Computed values

formula & symmetry & theory & result \\
\hline
monoclinic La$_4$AsSe$_2$S & P2/m & r2SCAN+rVV10 & energy above the hull (EAH) 7 meV atom⁻¹; energy of cohesion 5.79 eV per atom; density of states at the Fermi level 0.44 per eV per atom; bare electronic specific heat coefficient γ 8.40 mJ/(mol K²); ρ$_{calc}$ 6.14 g/cc \\
Ca2Pd3CuSb4 & P-4m2 & r2SCAN & energy above the hull (EAH) 43 meV atom⁻¹; energy of cohesion 3.72 eV per atom; density of states at the Fermi level 0.35 per eV per atom; bare electronic specific heat coefficient γ 8.1 mJ/(mol K²); ρ$_{calc}$ 7.05 g/cc; DFT+SOC formation energy -0.665 eV per atom \\